{"formula": "EuAg2Zn3", "sg": "P6/mmm", "xc": "r²SCAN", "average net Bader charge per Eu atom [e]": 1.32, "average net Bader charge per Ag atom [e]": -0.53, "average net Bader charge per Zn atom [e]": -0.09}
{"formula": "Zr₂BiBa₃O₉", "sg": "P3̄m1, no. 164", "xc": "r²SCAN", "average net Bader charge per Ba atom [e]": 1.59, "average net Bader charge per Bi atom [e]": 2.20, "average net Bader charge per Zr atom [e]": 2.64, "average net Bader charge per O atom [e]": -1.36}
{"formula": "KLiSi2O5", "sg": "P21", "xc": "r²SCAN", "average net Bader charge per K atom [e]": 0.88, "average net Bader charge per Li atom [e]": 0.90, "average net Bader charge per Si atom [e]": 3.32, "average net Bader charge per O atom [e]": -1.69}
{"formula": "Zn₉CuMn₂", "sg": "P1̄, no. 2", "xc": "r²SCAN", "average net Bader charge per Mn atom [e]": 0.35, "average net Bader charge per Cu atom [e]": -0.23, "average net Bader charge per Zn atom [e]": -0.05}
{"formula": "ZnK₂S₂", "sg": "Ibam, no. 72", "xc": "r2SCAN+rVV10", "average net Bader charge per K atom [e]": 0.81, "average net Bader charge per Zn atom [e]": 0.88, "average net Bader charge per S atom [e]": -1.24}
{"formula": "Cr₂SeSBr₂", "sg": "Pmm2, no. 25", "xc": "r2SCAN+rVV10", "average net Bader charge per Cr atom [e]": 1.38, "average net Bader charge per Se atom [e]": -0.77, "average net Bader charge per S atom [e]": -0.93, "average net Bader charge per Br atom [e]": -0.53}
{"formula": "AlCo₈Nb₃", "sg": "P3m1, no. 156", "xc": "r²SCAN", "average net Bader charge per Nb atom [e]": 0.94, "average net Bader charge per Co atom [e]": -0.49, "average net Bader charge per Al atom [e]": 1.12}
{"formula": "GeMoO₄", "sg": "I4₁md, no. 109", "xc": "r2SCAN+U", "average net Bader charge per Ge atom [e]": 2.55, "average net Bader charge per Mo atom [e]": 2.41, "average net Bader charge per O atom [e]": -1.24}
{"formula": "InPu", "sg": "P4/mmm, no. 123", "xc": "r²SCAN", "average net Bader charge per Pu atom [e]": 0.71, "average net Bader charge per In atom [e]": -0.71}
{"formula": "CoTi₂Zr", "sg": "P4/mmm, no. 123", "xc": "r²SCAN", "average net Bader charge per Zr atom [e]": -0.05, "average net Bader charge per Ti atom [e]": 0.79, "average net Bader charge per Co atom [e]": -1.52}
{"formula": "rocksalt ThC", "xc": "r²SCAN", "average net Bader charge per Th atom [e]": 2.03, "average net Bader charge per C atom [e]": -2.03}
{"formula": "ScCuLa₂S₅", "sg": "Pnma, no. 62", "xc": "r²SCAN", "average net Bader charge per La atom [e]": 1.91, "average net Bader charge per Cu atom [e]": 0.48, "average net Bader charge per Sc atom [e]": 1.88, "average net Bader charge per S atom [e]": -1.24}